Calculated properties

intermetallic CaRh2In2 (space group P4/mbm) by r2SCAN → volume of the conventional unit cell (Z = 2) 190.4 Å³, volume per atom 19.04 Å³
Hf4Fe2PdPtSb4 (space group I-4) by r2SCAN+rVV10 → volume of the conventional unit cell 470.2 Å³, number of formula units Z 2
intermetallic IrCuGa2 (space group Cmme) by r2SCAN → volume of the conventional unit cell 217.1 Å³, number of atoms in the cell 16
K6Rb6Cs2Si4Te3F24 (space group R-3m) by r2SCAN → volume of the conventional unit cell (hexagonal axes) 3063 Å³, number of formula units Z 3, volume per atom 22.69 Å³
beta-silver iodide by PW91 → volume of the conventional unit cell 144.8 Å³, number of atoms in the cell 4
AgKGeCl6 (space group F-43m) by PBEsol → volume of the conventional unit cell 838.6 Å³, number of formula units Z 4
PbSnZn2As2Sb2 (space group Ama2) by r2SCAN → volume of the conventional unit cell (Z = 4) 928.2 Å³, volume per atom 29.01 Å³
ZnIn2SnN4 (zinc indium tin nitride) (space group I-42m) by r2SCAN → volume of the conventional unit cell 232.5 Å³, number of atoms in the cell 16
Pb2GeO4 (space group I4/mmm) by vdW-DF-C09 → volume of the conventional unit cell (14 atoms) 193.4 Å³
intermetallic RuIrNi2Al4 (space group Pmm2) by MACE-MPA-0 (machine-learned potential) → volume of the conventional unit cell (8 atoms) 103.1 Å³
Tl2MgS2 (thallium magnesium sulfide) (space group P-3m1) by r2SCAN → volume of the conventional unit cell 128.5 Å³, number of formula units Z 1
SnReS2Se2 (space group P3m1) by LDA → volume of the conventional unit cell 120.8 Å³, number of atoms in the cell 6, volume per atom 20.14 Å³